compound, space group, theory, conventional cell volume [Å³], number of atoms in the cell, volume per atom [Å³]
KTiF3, "I4/mcm, #140", r2SCAN+rVV10, 287.4, 20, 14.37